Simulation summary

Formula; Symmetry; Case; Theory; Remark; Result
Mn3IrGe; P213; dilute solid solution of gallium; DFT (r2SCAN); it replaces Ge; "solution energy at the solubility limit -0.08 eV; solute-induced volume change 0.5 Å³ per solute atom"
Pb4Te2SSe; Cm; -; sX-LDA; -; theoretical min. direct gap 1.093 eV
LaFe4Sn6; I-42m; -; DFT (r2SCAN); -; "saturation magnetization 0.49 T; spin polarisation at the Fermi level 2 %"
Cs3Rb2PuO6; C2/m; -; DFT (r2SCAN); -; Pu atomic magnetic moment μ(Pu) 1.21 μ_B
Pb2Mg2SSe3; P4mm; at p = 4.5 GPa; DFT (r2SCAN); -; volume 23.0 Å³/atom
Fe5Ni2Pt; I4/mmm; -; r²SCAN + spin-orbit coupling; -; total spin magnetisation (μ₀M_spin) 1.97 T
Y5Rh2; C2/c; -; DFT (r2SCAN); -; "4d-projected local density of states at the Fermi level per eV per yttrium atom 1.18; 4d-projected local density of states at the Fermi level per eV per rhodium atom 0.25"
CsYP2O7; P21/c; -; DFT (r2SCAN); -; "Froehlich coupling parameter of the electron polaron 3.49; polaron binding energy for electrons 168 meV; electron polaron mass 1.1 m0; dimensionless Fröhlich hole–phonon coupling constant 15.2; ⟨ħω_LO⟩ 46 meV"